When Si6P3H11 (space group P1) is calculated with r2SCAN, the formation energy from the elements is -0.03 eV per atom.

When K$_{2}$Ta$_{3}$Cl$_{9}$ (space group C2/m) is calculated with rev-vdW-DF2, the formation energy from the elements is -1.66 eV per atom.

When Sr$_{2}$NiNbO$_{6}$ (space group I4/mmm) is calculated with r2SCAN, the formation energy from the elements is -2.67 eV per atom.

When Sr$_{3}$IrN$_{3}$ (space group P6$_{3}$/m) is calculated with r2SCAN, the formation energy from the elements is -0.66 eV per atom.